[r2SCAN meta-GGA] Ba3In2O5Cl2 (space group I4/mmm): highest phonon frequency = 730 cm-1, highest longitudinal phonon frequency at gamma = 730 cm-1
[HSE06 hybrid DFT] rutile SnO2, interstitial hydrogen atom adjacent to tantalum at the tin position (H_i–Ta_Sn) (remark: shallow levels aren't counted): only stable charge = 2 e